Computed values

Compound & Space group & Theory & Remark & Result \\
\hline
Fe₆₃Co₁₉B₁₈ amorphous alloy (at.%) & - & r²SCAN & a learned potential made the glass & density 7.61 g/cm³ \\
C10H10N8O6S & C2/c & r2SCAN+rVV10 & - & calculated band gap 3.4 eV \\
Y7SbS5 & Cmcm & r²SCAN & - & mean Bader charge (Y) 1.57 e; mean Bader charge (Sb) -2.17 e; mean Bader charge (S) -1.74 e \\
K₈Tl₁₁ & R3̄c, no. 167 & r²SCAN & - & volume 39 Å³/atom \\